Computed values

According to r²SCAN, Ce$_{2}$O$_{2}$Se (cerium oxyselenide) (P$\bar{3}$m1, #164) has a total spin moment per formula unit of 0.00 μB.
At the r²SCAN level, CaRhCu (Imma) shows a total spin moment of 0.00 μB/formula unit.
According to r²SCAN, SnPuCsF$_{6}$ (P1, #1) has a total magnetic moment of 5.00 μB per formula unit.
According to r²SCAN, PtNi$_{4}$Co$_{3}$ (P$\bar{6}$m2, #187) has a net moment m per formula unit of 9.25 μB.
At the r2SCANh level, Pb8Zr7TiO24 (Pm-3m) shows a total spin moment of 0.00 μB/formula unit.
According to AM05, Nd3Ni13B2 (P6/mmm) (remark: 4f moments left out) has a total magnetic moment of 1.02 μB/formula unit.
At the PBEsol level, CrNi3 (I4/mmm) (remark: not the ground state) shows a magnetic moment per formula unit of 1.13 μB.
According to rev-vdW-DF2, BiCO$_{3}$F (Amm2, #38) has a total spin moment of 0.00 μB per formula unit.
At the HISS level, NiPd$_{2}$CoMn$_{4}$ (I4/mmm, #139) (remark: another spin order may be lower) shows a magnetic moment of 19.13 μB per formula unit.
According to r²SCAN, Ba3Cd5 (P63/mmc) has a net magnetic moment of 0.00 μB per formula unit.
At the r²SCAN level, SnInO$_{3}$F (P4$_{2}$/m, #84) shows a total spin moment of 0.00 μB/formula unit.
According to rev-vdW-DF2, AlSi7P2 (P-3m1) has a magnetic moment of 0.00 μB/formula unit.
At the r2SCAN+rVV10 level, AlK$_{2}$HTe$_{2}$ (Ibam, #72) shows a net moment m per formula unit of 0.00 μB.
According to PBEsol, Au$_{5}$Ag$_{3}$Pt$_{4}$ (P$\bar{6}$2m, #189) has a magnetic moment of 0.00 μB/formula unit.
At the r²SCAN level, MnP2S6 (C2/c) shows a magnetic moment of 0.00 μB per formula unit.
According to HSE06, hexagonal GaInO$_{3}$ has a total magnetic moment of 0.00 μB per formula unit.